r2SCAN predicts that rock salt barium sulfide has a bulk modulus of 45 GPa. Experimentally, it has a bulk modulus of 55.6 GPa. PET-OMat-S (machine-learned potential) gives Co4PdPtNi6 in P3m1 (1 + 1 superlattice) a bulk modulus of 190 GPa. r2SCAN gives InZr4N2S in P-6m2 a bulk modulus of 156 GPa. r2SCAN gives CrIr3 in Pm-3m a bulk modulus of 313 GPa. SevenNet-0 (machine-learned potential) predicts that Mn4AlSnC2 in P-6m2 (remark: not the ground state) has a bulk modulus of 186 GPa. r2SCAN predicts that Mg3Ni4Si4N3 in I4/mmm has a bulk modulus of 147 GPa. MACE-MPA-0 (machine-learned potential) gives LiYAg2P2 in P-3m1 a bulk modulus of 87 GPa. PET-OMAD-S (machine-learned potential) predicts that Ti2BP in P6_3/mmc has a bulk modulus of 160 GPa. r2SCAN gives VFePd6 in P4/mmm a bulk modulus of 187 GPa. r2SCAN+U+rVV10 gives titanyl nitrate (TiO(NO3)2) in Fdd2 a bulk modulus of 50 GPa. PBEsol gives MgGe3S2Se2 in R-3m a bulk modulus of 70 GPa. r2SCAN predicts that La3(TeO6)(BO3) in P6_3 has a bulk modulus of 112 GPa.